Computed values

CdMg₂SeS₂ (Cmc2₁), v_Cd center, growth conditions most conducive to defect formation; r2SCAN+rVV10 with HSE06 band edges; defect formation energy at the valence band maximum (q = +4) 1.53 eV; defect formation energy at the valence band maximum (q = +3) 0.88 eV; defect formation energy at the valence band maximum (q = +2) 0.66 eV; defect formation energy at the valence band maximum (q = +1) 2.20 eV; defect formation energy at the valence band maximum (q = 0) 2.87 eV; defect formation energy at the valence band maximum (q = -1) 4.09 eV
TiHfO₄ (I4₁/a), N_O center, growth conditions most conducive to defect formation; r2SCAN with HSE06 band edges (remark: further charges may be stable); defect formation energy at the valence band maximum (q = +3) -2.73 eV; defect formation energy at the valence band maximum (q = 0) 2.42 eV; defect formation energy at the valence band maximum (q = -1) 4.13 eV